Within r2SCAN, As in dilute solid solution in L21 Co₂FeAl (remark: it replaces Al; with a chemical potential of -1.12 eV for the replaced atom) is found to have a dissolution energy from the elemental solute of -0.55 eV. Within r2SCAN, Rh in dilute solid solution in Sc₅S₆ (scandium sulfide) (space group C2/m) (remark: it replaces S; with a chemical potential of -3.11 eV for the replaced atom) is found to have a dissolution energy from the elemental solute of 0.52 eV. Within r2SCAN, As in dilute solid solution in tr3-calcium disilicide (remark: it replaces Si; with a chemical potential of -0.07 eV for the replaced atom) is found to have a dissolution energy from the elemental solute of -0.25 eV. Within r2SCAN, Sn in dilute solid solution in Sc-V-Al compound ScV₂Al₂₀ (space group Fd-3m) (remark: it replaces Al; with a chemical potential of 0.0 eV for the replaced atom) is found to have a dissolution energy from the elemental solute of 0.44 eV. Within r2SCAN, As in dilute solid solution in G-phase Zr₆Co₁₆Si₇ (remark: it replaces Si; with a chemical potential of -1.77 eV for the replaced atom) is found to have a dissolution energy from the elemental solute of -1.18 eV. Al in dilute solid solution in La-Rh-Sn compound La₂Rh₃Sn₅ (space group Ibam) was studied in r2SCAN (remark: it replaces Sn; with a chemical potential of -0.45 eV for the replaced atom), where its dissolution energy from the elemental solute equals -0.64 eV. Within r2SCAN, La in dilute solid solution in delta-AuSn (remark: it replaces Sn; with a chemical potential of -0.26 eV for the replaced atom) is found to have a dissolution energy from the elemental solute of -1.76 eV. Within r²SCAN+rVV10, a dilute Al solute in Tb4Sb3 (space group I-43d) (remark: it replaces Sb; with a chemical potential of -2.51 eV for the replaced atom) is found to have a dissolution energy from the elemental solute of -0.48 eV. Within r2SCAN, Mg in dilute solid solution in Ca-Ir-Zn compound CaIrZn₃ (space group P4/nmm) (remark: it replaces Zn; with a chemical potential of -0.19 eV for the replaced atom) is found to have a dissolution energy from the elemental solute of -0.03 eV. Within r2SCAN, Sn in dilute solid solution in Co₂AlSi₂ (cobalt aluminum silicide) (space group P-3m1) (remark: it replaces Si; with a chemical potential of -0.2 eV for the replaced atom) is found to have a dissolution energy from the elemental solute of 1.49 eV. Within r2SCAN, a dilute Zr solute in Cu3Al (space group Pmmn) (remark: it replaces Al; with a chemical potential of -0.69 eV for the replaced atom) is found to have a dissolution energy from the elemental solute of 0.24 eV. Within r²SCAN+rVV10, a dilute N solute on C's site in graphite (C) (space group P63/mmc) is found to have a dissolution energy from the elemental solute of 0.82 eV, an enthalpy of dissolution per solute atom at saturation of 0.82 eV, a ΔV of -1.8 Å³ per solute atom and an E_bind of the solute with its most strongly bound neighboring vacancy of 3.02 eV.